{"compound": "Y2RhZn6", "space_group": "P-3m1", "method": "PBEsol", "remark": "without LO-TO splitting", "ω_max(Γ) [cm^-1]": 240}
{"compound": "ordered Ba0.75Ca0.25O(100) surface", "space_group": "Amm2", "system": "Ba2O2 termination above BaCaO2, from the bulk band edges", "method": "HSE06", "CBM depth below vacuum [eV]": -0.44}
{"compound": "KPtO6I", "space_group": "P312", "system": "(11-20) biaxial strain, ε = +1.5%", "method": "PBEsol", "remark": "without LO-TO splitting", "ω_max(Γ) [cm^-1]": 642}
{"compound": "Hf5Si3/Si(100) metal-semiconductor junction, with segregated Li", "method": "r²SCAN with HSE06 band edges", "remark": "this method failed its lab check", "n-SBH [eV]": 0.27, "p-SBH [eV]": 0.85}
{"compound": "C12H24Ca2CoN6O24", "space_group": "P-1", "method": "r²SCAN+U+rVV10", "energy above the convex hull [meV/atom]": 239, "D_calc [g/cm3]": 1.98}
{"compound": "MgTiIrIn", "space_group": "F-43m", "method": "r2SCAN", "E_f [eV atom⁻¹]": -0.49}
{"compound": "Zr4GaP", "space_group": "P4/mcc", "method": "r2SCAN", "CIELAB lightness L*": 78, "CIELAB a* (+ red, − green)": 1, "color parameter b*": 2, "CIELAB chroma C*": 2}
{"compound": "Ca2CuAu", "space_group": "Amm2", "method": "r2SCAN", "N_3d(E_F) of Ca in states/(eV·Ca atom)": 0.51, "N_3d(E_F) of Cu in states/(eV·Cu atom)": 0.059, "N_5d(E_F) of Au in states/(eV·Au atom)": 0.046}
{"compound": "MgPt2Ga", "space_group": "P4/mmm", "system": "Ag incorporated on the Pt sublattice, substituted fraction x = 1/16", "method": "HSEsol", "density of states within about 0.4 eV of the Fermi energy [states/eV per atom]": 0.215}
{"compound": "ordered Cd0.5Hg0.5Se0.5Te0.5", "space_group": "Pm", "system": "-1.6% strain applied along the [001] axis", "method": "PBEsol", "frequency of the lowest Γ-point optical mode (negative values denote imaginary frequencies) [cm^-1]": 19.54}
{"compound": "MgLi2SiS4", "space_group": "C2", "method": "PBEsol", "D_calc [g/cm3]": 2.018, "average distance from each atom to its closest neighbor [Å]": 2.248}
{"compound": "C7H14O2Cl2", "space_group": "P1", "method": "HSE06", "ε_inf": 2.42, "real part of the refractive index": 1.56, "optical birefringence": 0.063, "normal-incidence reflectivity from ε_∞": 0.047, "electronic dipole polarizability [Å³ per formula unit]": 17.8}
{"compound": "elpasolite Rb2NaYF6", "space_group": "Fm-3m", "method": "r2SCAN", "bulk modulus K [GPa]": 41}
{"compound": "Zr5Al3C(0001)/V2MoO8(010)", "method": "r²SCAN+rVV10", "shortest interfacial contact distance [Å]": 2.04}
{"compound": "2H-MoSeS", "space_group": "P63mc", "method": "HSE06 + spin-orbit coupling", "intrinsic thermopower at 900 K [μV K⁻¹]": -93}
{"compound": "CsTmS2", "space_group": "R-3m", "system": "holes", "method": "HSE06", "Seebeck coefficient at 600 K and a carrier concentration of 1e+18 cm⁻³ [μV K⁻¹]": 671, "Seebeck coefficient at 600 K and a carrier concentration of 1e+19 cm⁻³ [μV K⁻¹]": 474, "Seebeck coefficient at 600 K and a carrier concentration of 1e+20 cm⁻³ [μV K⁻¹]": 280, "Seebeck coefficient at 600 K and a carrier concentration of 1e+21 cm⁻³ [μV K⁻¹]": 126}
{"compound": "Na2TlAgCl6", "space_group": "R3", "method": "r²SCAN+rVV10", "atomic volume [Å³ per atom]": 24.6}
{"compound": "LaCu2AlS4", "space_group": "I222", "method": "r2SCAN", "atomic volume [Å³ per atom]": 19.7}
{"compound": "Mg2HgZnSe4", "space_group": "I-42m", "method": "r²SCAN+rVV10", "BTE-calculated LTC along the a axis at 300 K using r2SCAN [W/m-K]": 2.49, "lattice thermal conductivity along the b axis at 300 K (BTE, r2SCAN) [W/m-K]": 2.49, "lattice thermal conductivity κ_L in the c direction at 300 K from the phonon BTE with the r2SCAN functional [W/m-K]": 2.08, "phonon mean free path at 50% cumulative lattice thermal conductivity at 300 K (BTE, r2SCAN) [nm]": 33.5, "isotope-pure κ_ph at T = 300 K, averaged over directions (BTE, r2SCAN) [W/m-K]": 2.41, "four-phonon scattering fraction for heat-carrying modes at 300 K from the Boltzmann transport equation with r2SCAN [%]": 25.3}
{"compound": "TaSbO5", "space_group": "C2/c", "method": "r2SCAN", "root mean square displacement (RMSD) of O along the crystallographic a axis at 298 K [Å]": 0.083, "b-axis RMS displacement of O at 298 K [Å]": 0.079, "r.m.s. amplitude of thermal vibration of O along the c-axis at T = 298 K [Å]": 0.093}
{"compound": "Nb4B2SnP", "space_group": "P-6m2", "method": "r2SCAN", "density of states within about 0.4 eV of the Fermi energy [states/eV per atom]": 0.351}
{"compound": "ordered GeSe0.5S0.5", "space_group": "P21/m", "system": "N incorporated on the Se sublattice, in the growth limit that most favours this defect", "method": "r²SCAN+rVV10 with HSE06 band edges", "E_form at the VBM (q = 0) [eV]": 2.35, "E_form at the VBM (q = -1) [eV]": 2.38}
{"compound": "NaYSi2O6", "space_group": "P21/c", "method": "r2SCAN", "energy above the convex hull [meV/atom]": 5, "cohesion energy [eV atom⁻¹]": 6.32, "D_calc [g/cm3]": 3.30}
{"compound": "RbSb2(PO4)(SO4)2", "space_group": "P-1", "method": "r2SCAN", "⟨q_Bader⟩(Rb) [e]": 0.92, "⟨q_Bader⟩(Sb) [e]": 2.16, "⟨q_Bader⟩(P) [e]": 3.91, "⟨q_Bader⟩(S) [e]": 4.05, "⟨q_Bader⟩(O) [e]": -1.44}